With r2SCAN meta-GGA, we obtain for In2 Rh1 Sm1 (Cmcm, No. 63) a C11 of 136 GPa, a C12 of 67.6 GPa, a C13 of 94.3 GPa, a C22 of 131 GPa, a C23 of 73.0 GPa and a C33 of 109 GPa.
With DFT (PBEsol), we obtain for Ag1 Sb1 Sn1 (P3m1, No. 156) a DOS within ~0.2 eV of E$_F$ of 0.469 states/eV per atom and an average band velocity magnitude at E$_F$ of 10.02 10⁵ m/s.